Compound, Space group, Functional, Result
In3N, P-3m1, DFT (r2SCAN), unit-cell volume (8 atoms) 175.9 Å³
WAl4, Cm, r²SCAN+D3, cell volume V (Z = 6) 468.0 Å³
AlPSe4, I222, r²SCAN+rVV10, unit cell volume 335.2 Å³; number of atoms in the cell 12; volume per atom 27.93 Å³
BiAu3Se4, C2/m, DFT (PBEsol), unit-cell volume (16 atoms) 360.3 Å³